Simulation summary

At the DFT (r2SCAN) level, tetragonal CaGe2As2 (space group P42mc, #105) shows an electrons per atom (filled shells, Ge 4s) of 1.3, a band centre from the Fermi level (filled shells, Ge 4s) of -9.82 eV, an electrons per atom (filled shells, Ge 4p) of 2.6, an electrons per atom (filled shells, As 4s) of 1.7, a band centre from the Fermi level (filled shells, As 4s) of -11.10 eV and an electrons per atom (filled shells, As 4p) of 4.0.
According to DFT (r2SCAN), orthorhombic Sc6ZnIn5 (space group Cmmm, #65) has an electrons per atom (filled shells, Sc 3d) of 1.9, a band centre from the Fermi level (filled shells, Sc 3d) of -1.43 eV, an electrons per atom (filled shells, Zn 3d) of 9.9, a band centre from the Fermi level (filled shells, Zn 3d) of -7.15 eV, an electrons per atom (filled shells, In 5s) of 1.2 and a band centre from the Fermi level (filled shells, In 5s) of -5.95 eV.
At the DFT (r2SCAN) level, cubic NbMnRuSi (space group F-43m, #216) shows an electrons per atom (filled shells, Nb 4d) of 4.1, a band centre from the Fermi level (filled shells, Nb 4d) of -3.49 eV, an electrons per atom (filled shells, Mn 3d) of 6.1, a band centre from the Fermi level (filled shells, Mn 3d) of -1.47 eV, an electrons per atom (filled shells, Ru 4d) of 7.4 and a band centre from the Fermi level (filled shells, Ru 4d) of -3.35 eV.
At the DFT (r2SCAN) level, tetragonal Pd8In2Bi (space group P4/mmm, #123) shows an electrons per atom (filled shells, Bi 6s) of 1.7, a band centre from the Fermi level (filled shells, Bi 6s) of -11.54 eV, an electrons per atom (filled shells, Bi 6p) of 3.1 and a band centre from the Fermi level (filled shells, Bi 6p) of -3.57 eV.
At the DFT (r2SCAN) level, tetragonal ordered Hf0.5Ti0.5AgGe2 (space group P4mm, #99) shows an electrons per atom (filled shells, Hf 5d) of 3.2, a band centre from the Fermi level (filled shells, Hf 5d) of -2.50 eV, an electrons per atom (filled shells, Ti 3d) of 3.0, a band centre from the Fermi level (filled shells, Ti 3d) of -1.57 eV, an electrons per atom (filled shells, Ag 4d) of 9.8 and a band centre from the Fermi level (filled shells, Ag 4d) of -5.18 eV.
According to DFT (r2SCAN), rhombohedral La2ZnRuO6 (space group R-3, #148) has an electrons per atom (filled shells, La 5d) of 1.2, a band centre from the valence band top (filled shells, La 5d) of -4.39 eV, an electrons per atom (filled shells, La 4f) of 0.2, a band centre from the valence band top (filled shells, La 4f) of -3.43 eV, an electrons per atom (filled shells, Zn 3d) of 9.9 and a band centre from the valence band top (filled shells, Zn 3d) of -6.02 eV.
According to r2SCAN+rVV10, CsNaPb2I6 (space group R3) has an electrons per atom (filled shells, Cs 5p) of 6.0, a band centre from the valence band top (filled shells, Cs 5p) of -7.65 eV, an electrons per atom (filled shells, Pb 6s) of 2.0, a band centre from the valence band top (filled shells, Pb 6s) of -7.12 eV, an electrons per atom (filled shells, Pb 6p) of 1.6 and an electrons per atom (filled shells, I 5p) of 5.4.
According to r2SCAN+rVV10, tetragonal BaSr2Eu2Cl10 (space group I4/mmm, #139) has an electrons per atom (filled shells, Ba 5p) of 5.7, a band centre from the valence band top (filled shells, Ba 5p) of -14.35 eV, an electrons per atom (filled shells, Eu 5d) of 0.8, a band centre from the valence band top (filled shells, Eu 5d) of -5.76 eV, an electrons per atom (filled shells, Eu 4f) of 7.0 and a band centre from the valence band top (filled shells, Eu 4f) of -0.11 eV.
According to DFT (r2SCAN), rhombohedral ZnTiSb(PO4)3 (space group R3c, #161) has an electrons per atom (filled shells, Zn 3d) of 10, a band centre from the valence band top (filled shells, Zn 3d) of -5.65 eV, an electrons per atom (filled shells, Ti 3d) of 1.9, a band centre from the valence band top (filled shells, Ti 3d) of -5.21 eV, an electrons per atom (filled shells, Sb 5s) of 1.7 and a band centre from the valence band top (filled shells, Sb 5s) of -5.84 eV.
At the DFT (r2SCAN) level, tetragonal SrCa2Pd2 (space group P4/mbm, #127) shows an electrons per atom (filled shells, Pd 4d) of 9.7 and a band centre from the Fermi level (filled shells, Pd 4d) of -2.65 eV.
At the r2SCAN+rVV10 level, orthorhombic Ca3Rh2Bi3 (space group Cmcm, #63) shows an electrons per atom (filled shells, Rh 4d) of 8.7, a band centre from the Fermi level (filled shells, Rh 4d) of -2.08 eV, an electrons per atom (filled shells, Bi 6s) of 1.8, a band centre from the Fermi level (filled shells, Bi 6s) of -11.27 eV, an electrons per atom (filled shells, Bi 6p) of 4.0 and a band centre from the Fermi level (filled shells, Bi 6p) of -2.97 eV.
According to DFT (r2SCAN), BaPt2InSn (space group P4/nmm) has an electrons per atom (filled shells, Ba 5p) of 6.0, a band centre from the Fermi level (filled shells, Ba 5p) of -13.46 eV, an electrons per atom (filled shells, Pt 5d) of 9.2, a band centre from the Fermi level (filled shells, Pt 5d) of -3.05 eV, an electrons per atom (filled shells, In 5s) of 1.4 and a band centre from the Fermi level (filled shells, In 5s) of -5.69 eV.